- AlB2-type manganese diboride: HISS unit cell volume 25.43 Å³, number of formula units Z 1
- cadmium sulphide (space group R3m, No. 160): r²SCAN unit cell volume (hexagonal axes, Z = 9) 457.1 Å³
- MnCoPd3Cu3 (space group P-4m2): SevenNet-l3i5 (machine-learned potential) cell volume 107.8 Å³, number of formula units Z 1, volume per atom 13.48 Å³
- ordered Al0.75Ga0.25P0.5Sb0.5 (space group C2, No. 5): HSE06 volume of the conventional unit cell 390.9 Å³, number of atoms in the cell 16
- Ti3Ag (space group Pm-3n, No. 223): EAM (force field) volume of the unit cell (8 atoms) 146.8 Å³
- ordered Ta1.5Nb0.5Se1.5S1.5 (space group Pm, No. 6): PET-OMat-S (machine-learned potential) conventional cell volume 194.2 Å³, number of atoms in the cell 10
- alpha-iron disilicide: PET-OMat-S (machine-learned potential) unit cell volume 37.55 Å³, number of formula units Z 1
- Cs2PtC2 (space group P-3m1, No. 164): PET-OMAD-S (machine-learned potential) volume of the unit cell (5 atoms) 140.2 Å³
- BaIn6Si2 (space group P4/mmm, No. 123): LDA unit cell volume (Z = 1) 220.1 Å³
- CsBaPO4 (space group P21/m): r²SCAN unit cell volume 285.2 Å³, number of atoms in the cell 14
- La5In2Bi (space group I4/mcm): r²SCAN volume of the conventional unit cell 1076 Å³, number of atoms in the cell 32, volume per atom 33.63 Å³
- Ga2AlSb3 (space group I-4m2, No. 119): r²SCAN volume of the unit cell (Z = 2) 348.7 Å³
- chalcopyrite BeCN2 (space group I-42d): r2SCAN+rVV10 cell volume (Z = 4) 97.28 Å³
- Fe21Al8O40 (space group P1, No. 1): r2SCAN+U volume of the unit cell 725.9 Å³, number of formula units Z 1
- Zn3AlPAs2 (space group P-6m2): r²SCAN cell volume (Z = 1) 136.9 Å³, volume per atom 19.55 Å³
- Li2PbMnI6 (space group R3): r2SCAN+U+rVV10 cell volume (hexagonal axes, 30 atoms) 1012 Å³, volume per atom 33.72 Å³
- In2Ga2SSe3 (space group P3m1): PBE+D3(BJ) unit cell volume 207.7 Å³, number of formula units Z 1
- ZrTiVN3 (space group P3m1, No. 156): LDA unit cell volume 58.24 Å³, number of atoms in the cell 6, volume per atom 9.707 Å³
- CSi3 (space group P3m1, No. 156): LDA unit cell volume 57.18 Å³, number of formula units Z 1
- IrAlS (space group Pmn21): r²SCAN unit cell volume (6 atoms) 97.71 Å³
- LaAuAl5 (space group P4/mmm): LDA volume of the unit cell (7 atoms) 136.1 Å³
- Sm2Ta3O8S2 (space group Pnnm): r²SCAN cell volume V (60 atoms) 854.4 Å³
- tantalum diselenide (space group P63/mmc, No. 194): PBE+D3(BJ) volume of the conventional unit cell (Z = 2) 128.4 Å³
- Pb2ZnReO6 (space group I4/m, No. 87): SevenNet-l3i5 (machine-learned potential) volume of the conventional unit cell 262.1 Å³, number of formula units Z 2
- RbYIn2I6 (space group R3, No. 146): MS-PBEl unit cell volume (hexagonal axes, 30 atoms) 1556 Å³, volume per atom 51.86 Å³
- Cr3CN2 (space group Immm, No. 71): PET-OMat-S (machine-learned potential) cell volume 105.2 Å³, number of atoms in the cell 12, volume per atom 8.769 Å³
- Gd4RhCd (space group F-43m, No. 216): r²SCAN unit cell volume 2581 Å³, number of atoms in the cell 96
- ordered In0.6Al0.4As (space group R3m, No. 160): r²SCAN unit cell volume (hexagonal axes, 30 atoms) 784.9 Å³
- V4CN3 (space group Pm-3m, No. 221): r²SCAN conventional cell volume 71.28 Å³, number of formula units Z 1, volume per atom 8.910 Å³
- BaMg(PO4)F (space group P21/c, No. 14): r²SCAN cell volume 482.6 Å³, number of atoms in the cell 32, volume per atom 15.08 Å³
- Sc4Ir2Ga (space group R-3m, No. 166): r²SCAN unit cell volume (hexagonal axes, 21 atoms) 400.7 Å³
- Sc6SbS4 (space group Cmcm, No. 63): r²SCAN cell volume V 852.7 Å³, number of atoms in the cell 44, volume per atom 19.38 Å³